CrRu4Ga3 in I4/mmm by r2SCAN -> magnetic moment 1.4 μB per formula unit
P4ON6 in C2 by r²SCAN+rVV10 -> magnetic moment 0.00 μB per formula unit
CuAs2O3Cl in P6mm by r²SCAN+rVV10 -> magnetic moment 0.00 μB per formula unit
Na3FeSc2Ir2O9 in R3m by r2SCAN -> magnetic moment 0.00 μB per formula unit
Y5Ni2Ge in I4/mcm by r2SCAN -> magnetic moment 0.00 μB per formula unit
Co5Si in Amm2 by HSE06 (remark: another spin order may be lower) -> magnetic moment 9.06 μB per formula unit
MgNbCo2 in P4/mmm by r2SCAN (remark: other calculations of this phase find no net moment) -> magnetic moment 1.33 μB per formula unit
La3NiZn3 in Imm2 by r2SCAN -> magnetic moment 0.00 μB per formula unit